Computed values

formula; method; remark; result
R3c BiFeO3(11-20) on F-43m SiGe(110); r2SCAN+rVV10 with HSE06 band edges; -; "valence band offset (BiFeO3 relative to SiGe) -2.70 eV; conduction band offset (BiFeO3 relative to SiGe) -0.327 eV"
Fd-3m Ge(110) grown on P-4m2 Ga2AsP(112) [zincblende (110)], lattice match 2; r2SCAN+rVV10 with HSE06 band edges; not checked against measurements; valence band offset (Ge relative to Ga2AsP) 0.85 eV
P63mc CdS(10-10) grown on Pm-3m BaZrO3(100); r2SCAN+rVV10 with HSE06 band edges; -; "valence band offset (CdS relative to BaZrO3) 0.629 eV; conduction band offset (CdS relative to BaZrO3) -1.86 eV"
R-3c CaCO3(21-34) grown on F-43m ZnS(110); r2SCAN+rVV10 with HSE06 band edges; -; "valence band offset (CaCO3 relative to ZnS) -1.98 eV; conduction band offset (CaCO3 relative to ZnS) 1.75 eV"
Cm B4C(010) grown on P63/mmc BaAgSb(10-12); r2SCAN+rVV10 with HSE06 band edges; -; "valence band offset (B4C relative to BaAgSb) -1.93 eV; conduction band offset (B4C relative to BaAgSb) 1.50 eV"
I41/a SrWO4(001) grown on I41/a SrMoO4(001); r2SCAN+rVV10 with HSE06 band edges; -; "valence band offset (SrWO4 relative to SrMoO4) -0.0934 eV; conduction band offset (SrWO4 relative to SrMoO4) 0.674 eV"
I4/m Ba2CaWO6(112) grown on I-42d CuInSe2(110); r2SCAN+rVV10 with HSE06 band edges; -; "valence band offset (Ba2CaWO6 relative to CuInSe2) -2.82 eV; conduction band offset (Ba2CaWO6 relative to CuInSe2) 0.684 eV"
I-42m Cu2ZnGeSe4(001) grown on P4/nmm LaSF(101), lattice match 2; r2SCAN+rVV10 with HSE06 band edges; -; "valence band offset (Cu2ZnGeSe4 relative to LaSF) 1.43 eV; conduction band offset (Cu2ZnGeSe4 relative to LaSF) -0.124 eV"
Pnma YScO3(100) grown on I4/m Ga2Te5(101); r2SCAN+rVV10 with HSE06 band edges; -; "valence band offset (YScO3 relative to Ga2Te5) -2.50 eV; conduction band offset (YScO3 relative to Ga2Te5) 2.31 eV"
P63mc BeO(10-10) grown on R3m InSe(0001); r2SCAN+rVV10 with HSE06 band edges; -; "valence band offset (BeO relative to InSe) -2.87 eV; conduction band offset (BeO relative to InSe) 5.60 eV"
Pnma BaCl2(001) grown on P63/mmc MoTe2(0001); r2SCAN+rVV10 with HSE06 band edges; -; "valence band offset (BaCl2 relative to MoTe2) -2.01 eV; conduction band offset (BaCl2 relative to MoTe2) 3.03 eV"
F-43m AlP(110) grown on Pm-3m SrTiO3(110); r2SCAN+rVV10 with HSE06 band edges; -; "valence band offset (AlP relative to SrTiO3) 2.91 eV; conduction band offset (AlP relative to SrTiO3) 1.84 eV"
P42/mnm SnO2(100) grown on P21/c Ca3WO6(10-1); r2SCAN+rVV10 with HSE06 band edges; -; "valence band offset (SnO2 relative to Ca3WO6) 0.498 eV; conduction band offset (SnO2 relative to Ca3WO6) -1.27 eV"
F-43m CdSe(110) grown on I-42d ZnSnSb2(110); r2SCAN+rVV10; not checked against measurements; "valence band offset (CdSe relative to ZnSnSb2) -1.33 eV; conduction band offset (CdSe relative to ZnSnSb2) -0.47 eV"
Immm Na2PtO2(001) grown on I-42d CuGaSe2(110); r2SCAN+rVV10 with HSE06 band edges; -; "valence band offset (Na2PtO2 relative to CuGaSe2) 0.717 eV; conduction band offset (Na2PtO2 relative to CuGaSe2) 2.54 eV"
R-3 La4Ti3O12(10-14) on F-43m AlAs(100); r2SCAN+rVV10 with HSE06 band edges; -; "valence band offset (La4Ti3O12 relative to AlAs) -3.41 eV; conduction band offset (La4Ti3O12 relative to AlAs) -0.89 eV"